DFT results

According to r²SCAN, RhCaGeSi2 (I4mm, tetragonal) has a reflectance dip wavelength of 510 nm and a reflectance at the dip of 45 %. At the r²SCAN level, CaAgAu (C2/m) shows a reflectance dip wavelength of 740 nm and a reflectance at the dip of 52 %.